Computed values

At the r2SCAN meta-GGA level, intermetallic Co4Rh in I4/m, #87 shows a lattice constant a of 5.704 Å, a lattice constant c of 3.581 Å, a density of 9.653 g/cm³, a mean distance to the nearest neighbour of 2.505 Å and a mean distance from Rh to its 12 nearest neighbours of 2.554 Å.
According to r2SCAN+U, the titanium vanadium oxide TiVO4 in Pm, #6 has a volume of 11.3 Å³/atom.
At the r2SCAN+rVV10 level, dimorphite (tetraarsenic trisulfide) shows a shear modulus of 6 GPa and a Young's modulus of 15 GPa.
According to r2SCAN meta-GGA, intermetallic Ag6AuZn in Amm2, #38 has a resistivity times mean free path along worst axis of 10.9 ×10⁻¹⁶ Ω m².
At the r2SCAN meta-GGA level, BaZn3V2O8(OH)2 in R-3m shows a field gradient Vzz (H) of 2.82 ×10²¹ V/m², a field gradient's asymmetry (H) of 0.00, a quadrupole coupling size (H) of 0.195 MHz and a highest NQR line (H) of 0.146 MHz.
At the r2SCAN meta-GGA level, the strontium palladium zinc phosphide Sr2Pd7ZnP3 in I-4m2, #119 shows a shear modulus of 44 GPa and a Young's modulus of 118 GPa.
According to HSE06 hybrid DFT, a neutral Se antisite on the Te site (Se_Te) (next to 2 Mo and 1 W) in a sheet of WMo2Se3Te3 (27-atom cell, from the pure elements) has a defect formation energy of -0.71 eV.
According to r2SCAN meta-GGA, MgAl30N32Po in P-43m, #215 (no spin) has an energy of formation of -1.45 eV/atom.
According to PBEsol+DMFT, CuMoFe2Pt4 in P4/mmm (+1.5% biaxial strain in the (001) plane) has a calculated band gap of 0.00 eV.
At the r2SCAN+rVV10 with HSE06 band edges level, the eulytite-type Bi4Ge3O12 (100)/monoclinic TaON (100) heterojunction shows a valence offset (film less substrate) of -0.55 eV.
According to r2SCAN+rVV10, orthorhombic cesium lead bromide in Pnma, #62 has a highest phonon frequency of 155 cm-1, a highest longitudinal phonon frequency at gamma of 155 cm-1, a mean phonon frequency of 73 cm-1, a Debye temperature of the mean phonon frequency of 141 K, a widest phonon gap of 0 cm-1 and a zero point energy of 13.6 meV/atom.
At the r2SCAN meta-GGA level, Co2Pt in I4/mmm shows an energy of formation of -0.06 eV/atom.
According to r2SCAN meta-GGA, Sr2CoGe2O7 in P-42_1m, #113 has an energy of formation of -2.29 eV/atom.
At the r2SCAN meta-GGA level, the magnesium copper indium sulfide Mg2CuInS4 in I-42m, #121 shows a lattice constant a of 5.609 Å, a lattice constant c of 11.16 Å, a density of 3.360 g/cm³, a mean distance to the nearest neighbour of 2.379 Å and a mean distance from Mg to its 4 nearest neighbours of 2.444 Å.
According to rev-vdW-DF2, AlIn5Ga2Te4Se4 in Pm, #6 has an energy of mixing from In3GaTe2Se2 and Al3GaTe2Se2 in the R3m structure of -2.999 meV/atom.
At the r2SCAN meta-GGA level, the strontium magnesium oxide Sr2Mg3O5 in Immm, #71 shows a lattice constant a of 3.381 Å, a lattice constant b of 4.110 Å, a lattice constant c of 18.57 Å, a density of 4.223 g/cm³, a mean distance to the nearest neighbour of 2.138 Å and a shortest distance from Sr to its first shell of neighbours of 2.624 Å.
According to r2SCAN meta-GGA, the lithium manganese nitride LiMn4N4 in I4/m, #87 has an energy of formation of -0.51 eV/atom.
According to HSE06 hybrid DFT, the sodium uranium titanium sulfide Na3UTi2S6 in C2/m, #12 has a calculated band gap of 0.96 eV.
According to r2SCAN+rVV10, the potassium lead neptunium chloride K2PbNpCl8 in P2/m, #10 has an energy above hull of 66 meV/atom, a cohesive energy of 3.73 eV/atom, a density of 3.97 g/cm³ and a formation energy with spin-orbit coupling of -1.998 eV/atom.
According to HSE06 hybrid DFT, the potassium thallium gallium bromide K3Tl2GaBr6 in C2/m, #12 has a calculated least direct gap of 3.94 eV, a calculated band gap with spin-orbit coupling of 3.80 eV and a calculated least direct gap with spin-orbit coupling of 3.80 eV.
According to r2SCAN meta-GGA, NH4NaLi2Lu3Be2F17 in P31c has a strain at the best match to GaN(0001) that keeps its symmetry of 0.0 %, a smallest cell that fits GaN(0001) within 2% of 26 Å², a strain at the best simple match to GaN(0001) that keeps its symmetry of 0.0 % and a strain at the best simple match to GaN(0001) of 0.0 %.
According to r2SCAN shifted to the HSE06 gap, the neodymium neptunium oxide NdNpO4 in R-3m, #166 (remark: 4f levels left out) has a calculated onset above band gap of 0.28 eV, an onset of direct absorption at 10 per μm of 2.91 eV, a direct absorption at 589 nm of 0.00 per μm and an efficiency of an ideal solar cell 0.5 μm thick by direct absorption of 9.4 %.
According to GGA-PBEsol, Mn4Ru2Pd2CoNi3 in I4mm, #107 has a calculated band gap of 0.00 eV.
According to r2SCAN meta-GGA, the zirconium nickel silicide Zr3Ni2Si4 in C2/m, #12 has a bulk modulus of 166 GPa.
According to r2SCAN+U, the zinc vanadium oxide ZnV2O4 in I4_1/a, #88 has a mean linear thermal expansion at 300 K of 5.5 ppm/K, a mean linear thermal expansion from 300 to 1000 K of 7.0 ppm/K, a fully quasi harmonic thermal expansion at 300 K of 5.6 ppm/K, a mean Gruneisen parameter at 300 K of 1.03, a thermal pressure at 300 K of 3.0 MPa/K and a zero point swelling of 0.73 % of volume.
At the r2SCAN meta-GGA level, intermetallic Ti3Co2Ag in P4/mmm, #123 shows a states at the Fermi level of 0.63 per eV per atom.
At the r2SCAN+rVV10 level, β-W (100) with a WC-type MoP (10-10) overlayer shows a work of separation of 4.87 J/m², a shortest distance across of 2.37 Å and a contact potential of 0.28 eV.
According to HSE12s, Sr2Pb4TeSe5 in C2 (remark: doubtful: it includes the strain energy of another functional's geometry) has an energy of mixing from SrPb2Te3 and SrPb2Se3 in the Immm structure of 10.30 meV/atom.
According to r2SCAN meta-GGA, alpha-copper(II) orthovanadate has an energy above hull of 7 meV/atom and a density of 4.50 g/cm³. As measured, it has a density of 4.5 g/cm³ (mcbirneyite, calculated from X-ray cell).
According to r2SCAN meta-GGA, Ca5P8 in C2/m has an energy of formation of -1.08 eV/atom.
According to r2SCAN meta-GGA, amorphous Co89Zr11 (remark: a learned potential made the glass; some cells are partly ordered; this method failed its lab check) has a vibrational thermal conductivity at 300 K of 0.92 W/(m K).
According to HSE06 hybrid DFT, S vacancy in LiAg2PS4 in I-42m has a transition level above valence band (+2/+1) of 0.25 eV, a transition level below conduction band (+2/+1) of 2.51 eV, a transition level above valence band (+1/0) of 0.45 eV and a transition level below conduction band (+1/0) of 2.31 eV.